compound & space group & functional & result \\
\hline
tetragonal lanthanum copper palladium sulfide (LaCuPd2S4) & P42/mmc & DFT-r2SCAN & magnetic moment 0.00 μB per formula unit \\
tetragonal Sc3HfRh4SbTe3 & P-42m & r2SCAN+rVV10 & magnetic moment per formula unit 0.00 μB \\
Tl2PdF6 & Fm-3m & DFT-r2SCAN & total spin moment per formula unit 0.00 μB \\
AuOCl & R-3 & DFT-PBE & total magnetic moment per formula unit 0.00 μB \\
tetragonal potassium gold selenide (K4Au2Se) & I4/mmm & r2SCAN+rVV10 & M_tot 0.00 μB per formula unit \\
gamma''-NbNi3 & I4/mmm & DFT-r2SCAN & total spin moment 0.00 μB/formula unit \\
tetragonal titanium manganese iron boride (Ti2Mn5FeB2) & P4/mbm & DFT-r2SCAN & total magnetization per formula unit 13.39 μ_B \\
orthorhombic OsOCl2 & Immm & r2SCAN+rVV10 & M_tot 0.00 μB per formula unit \\
monoclinic potassium indium tin sulfide (KInSn2S6) & C2/m & DFT-r2SCAN & net moment 0.00 μB/formula unit \\
orthorhombic Ti2GeO6 & Ibam & r2SCAN+U & total spin moment per formula unit 0.00 μB \\
tetragonal silver iron iodide (Ag2FeI4) & I-42m & r2SCAN+rVV10 & net moment 0.00 μB/formula unit \\
hexagonal intermetallic CoNi & P-6m2 & BEEF-vdW & net moment per formula unit 2.41 μB \\
tetragonal rubidium cobalt nickel fluoride (Rb2CoNiF6) & P4/mmm & DFT-r2SCAN & magnetic moment per formula unit 0.02 μB \\
orthorhombic intermetallic Sc4TiAl & Cmmm & DFT-r2SCAN & magnetic moment 0.00 μB/formula unit \\
rhombohedral intermetallic Li5Pd6In5 & R-3m & r2SCAN+rVV10 & total magnetic moment per formula unit 0.00 μB \\
orthorhombic YTe2S & Cmcm & r2SCAN+rVV10 & magnetic moment per formula unit 0.00 μB \\